Computed values

tetragonal In2SbAs (space group P-4m2, #115)
functional: PBEsol
unit-cell volume: 124.4 Å³
number of formula units Z: 1
volume per atom: 31.10 Å³

hexagonal ScPtGa (space group P-62m, #189)
functional: HSE06
unit-cell volume: 155.6 Å³
number of formula units Z: 3
volume per atom: 17.28 Å³